Crystal  Symmetry  Functional  Result
monoclinic VIr2Te3Se3  Cm, #8  SevenNet-0 (machine-learned potential)  cell volume 406.7 Å³; number of formula units Z 2
tetragonal intermetallic Sc3Mg2Hf2Al13  P4mm, #99  r2SCAN  unit cell volume 349.8 Å³; number of atoms in the cell 20; volume per atom 17.49 Å³